Crystal & Symmetry & Case & Functional & Result \\
\hline
cubic KLiBaCaH₆ (110) & F4̄3m & - & r2SCAN & surface energy 0.40 J/m² \\
orthorhombic LiTaO₃ & Pnma & substitutional C on the O site (C_O), crystallographic site 8d, x/a = 0.2, y/b = 0.6, z/c = 0.71 & HSE06 & transition level above valence band (-1/-2) 3.03 eV; transition level below conduction band (-1/-2) 1.21 eV \\